CaNb$_3$Se$_6$ (P6$_3$/mcm) / r²SCAN / average Ca Bader charge: 1.51 e / average Nb Bader charge: 1.44 e / average Se Bader charge: -0.97 e
CaCuP (P63/mmc) / r²SCAN / average Ca Bader charge: 1.43 e / average Cu Bader charge: -0.08 e / average P Bader charge: -1.35 e